Computed values

compound & space group & system & method & remark & result & experiment \\
\hline
hexagonal MoP (molybdenum monophosphide) & P-6m2, no. 187 & - & r2SCAN & - & resistivity ρ at 300 K 11.1 μΩ-cm & - \\
Ba3HfTi2O9 & Amm2 & - & HSE06 & - & theoretical lowest direct bandgap 4.447 eV & - \\
rock-salt SrO & Fm-3m & - & HSE06@PBE & - & theoretical lowest direct bandgap 5.082 eV & smallest direct gap = 5.79 eV (NaCl structure, 2 K, at X) \\
tetragonal hafnium vanadium boride HfVB$_2$ & P4/mmm, no. 123 & - & PBEsol & - & Debye temperature Θ$_D$ from the average sound velocity 530.9 K & - \\
orthorhombic Be$_3$BaO$_4$H & Pmn2$_1$, no. 31 & - & r2SCAN & - & mass density 4.36 g/cc; atomization energy per atom 5.60 eV atom⁻¹ & - \\
monoclinic cesium thallium bismuth bromide CsTl$_2$BiBr$_6$ & P2$_1$, no. 4 & - & r2SCAN+rVV10 & - & heat of formation -1.14 eV atom⁻¹ & - \\
trigonal Cu-Ir compound CuIr & P-3m1, no. 164 & - & r2SCAN & doubtful: it includes the strain energy of another functional's geometry & heat of formation 0.11 eV atom⁻¹ & - \\
tetragonal InRbBr$_2$F$_2$ & P4/mmm, no. 123 & temperature: 300 & Boltzmann equation in r2SCAN & - & directionally averaged lattice thermal conductivity κ$_L$ at 300 K from the r2SCAN phonon BTE 1.47 W/(m K) & - \\
Co6Pt2H & P-3m1 & double counting: fixed, kelvin: 600 & PBEsol+DMFT at 600 K with a fixed double counting, paramagnetic & - & PM-state E$_{gap}$ (DMFT) 0.0 eV; ratio of the DMFT effective mass to the band mass 2.3; γ$_{DMFT}$ per f.u. 155.6 mJ/(mol K²); max. long-lived local moment m$_z$ (DMFT, PM phase) 0.9 μB; max. local √⟨m_z²⟩ (DMFT) 1.67 μB & - \\
monoclinic RbOH (rubidium hydroxide) & P2$_1$/m, no. 11 & - & GW (G0W0 from PBEsol) & - & theoretical E$_{gap}$ 5.73 eV & - \\
rhombohedral LiSbTe$_2$ & R-3m, no. 166 & - & rSCAN & - & average volume per atom 28.8 A^3/atom & - \\
tetragonal La-Fe-Co compound LaFe$_4$Co$_8$ & I4/mmm, no. 139 & - & r2SCAN & - & maximum local moment m$_{max}$ 2.94 μB; magnetisation μ$_{0M}$ 1.72 T; Fermi-level spin polarization magnitude 69 %; FM stabilisation energy against the most favourable competing order 220 meV per magnetic atom & - \\